r²SCAN run on orthorhombic Ce₅P₄S (Immm) finished: free-carrier plasma frequency = 2.49 eV, vF,rms = 3.67 ×10⁵ m/s, figure of merit ρ0λ = 36.5 ×10⁻¹⁶ Ω m², lowest free-carrier plasma energy = 2.29 eV, maximum plasma frequency = 2.63 eV, ρλ product along the best axis = 33.0 ×10⁻¹⁶ Ω m²
r²SCAN run on orthorhombic LaCu₂Sb₂ (lanthanum copper antimonide) (Cmcm) finished: free-carrier plasma frequency = 4.00 eV, vF,rms = 7.43 ×10⁵ m/s, figure of merit ρ0λ = 25.5 ×10⁻¹⁶ Ω m², lowest free-carrier plasma energy = 1.35 eV, maximum plasma frequency = 4.92 eV, ρλ product along the best axis = 17.8 ×10⁻¹⁶ Ω m²
r²SCAN run on orthorhombic intermetallic LaYAl₃ (Cmcm) finished: free-carrier plasma frequency = 2.50 eV, vF,rms = 3.49 ×10⁵ m/s, figure of merit ρ0λ = 29.3 ×10⁻¹⁶ Ω m², lowest free-carrier plasma energy = 1.76 eV, maximum plasma frequency = 3.15 eV, ρλ product along the best axis = 19.4 ×10⁻¹⁶ Ω m²
r²SCAN run on tetragonal LaAgZnGe₂ (lanthanum silver zinc germanide) (I4̄m2) finished: free-carrier plasma frequency = 4.27 eV, vF,rms = 5.36 ×10⁵ m/s, figure of merit ρ0λ = 16.3 ×10⁻¹⁶ Ω m², lowest free-carrier plasma energy = 3.85 eV, maximum plasma frequency = 5.00 eV, ρλ product along the best axis = 11.4 ×10⁻¹⁶ Ω m²
r²SCAN run on Sc3Ru2Ir (P-3m1) finished: free-carrier plasma frequency = 6.55 eV, vF,rms = 7.29 ×10⁵ m/s, figure of merit ρ0λ = 8.89 ×10⁻¹⁶ Ω m², lowest free-carrier plasma energy = 6.51 eV, maximum plasma frequency = 6.56 eV, ρλ product along the best axis = 8.83 ×10⁻¹⁶ Ω m²
r²SCAN run on ScNiRhIn (F-43m) finished: free-carrier plasma frequency = 5.04 eV, vF,rms = 4.41 ×10⁵ m/s, figure of merit ρ0λ = 9.93 ×10⁻¹⁶ Ω m², transport spin polarization Pt = 38 %
r²SCAN run on orthorhombic intermetallic Ru₅AuAl₆ (Immm) finished: free-carrier plasma frequency = 4.59 eV, vF,rms = 6.05 ×10⁵ m/s, figure of merit ρ0λ = 14.9 ×10⁻¹⁶ Ω m², lowest free-carrier plasma energy = 3.64 eV, maximum plasma frequency = 5.01 eV, ρλ product along the best axis = 12.2 ×10⁻¹⁶ Ω m²
r2SCAN+U run on monoclinic Ba₃CuFe₂O₉ (barium copper iron oxide) (C2/m) finished: free-carrier plasma frequency = 2.49 eV, vF,rms = 2.97 ×10⁵ m/s, figure of merit ρ0λ = 29.8 ×10⁻¹⁶ Ω m², lowest free-carrier plasma energy = 1.09 eV, maximum plasma frequency = 3.02 eV, ρλ product along the best axis = 22.1 ×10⁻¹⁶ Ω m²
r²SCAN run on hexagonal V₃C₂P (P6₃/mmc) finished: free-carrier plasma frequency = 4.47 eV, vF,rms = 3.40 ×10⁵ m/s, figure of merit ρ0λ = 9.07 ×10⁻¹⁶ Ω m², lowest free-carrier plasma energy = 4.33 eV, maximum plasma frequency = 4.75 eV, ρλ product along the best axis = 8.55 ×10⁻¹⁶ Ω m²
r²SCAN run on ScPd6Ag (P4/mmm) finished: free-carrier plasma frequency = 4.62 eV, vF,rms = 3.99 ×10⁵ m/s, figure of merit ρ0λ = 11.4 ×10⁻¹⁶ Ω m², lowest free-carrier plasma energy = 4.16 eV, maximum plasma frequency = 4.83 eV, ρλ product along the best axis = 10.9 ×10⁻¹⁶ Ω m²
r²SCAN run on tetragonal intermetallic Mg₄Zn₃Sn (P4/mmm) finished: free-carrier plasma frequency = 8.39 eV, vF,rms = 12.4 ×10⁵ m/s, figure of merit ρ0λ = 9.13 ×10⁻¹⁶ Ω m², lowest free-carrier plasma energy = 8.03 eV, maximum plasma frequency = 9.05 eV, ρλ product along the best axis = 7.81 ×10⁻¹⁶ Ω m²
r²SCAN run on tetragonal CaFe₂Ga₂C (calcium iron gallium carbide) (P4/mmm) finished: free-carrier plasma frequency = 2.52 eV, vF,rms = 3.52 ×10⁵ m/s, figure of merit ρ0λ = 29.9 ×10⁻¹⁶ Ω m², lowest free-carrier plasma energy = 2.32 eV, maximum plasma frequency = 2.61 eV, ρλ product along the best axis = 28.5 ×10⁻¹⁶ Ω m²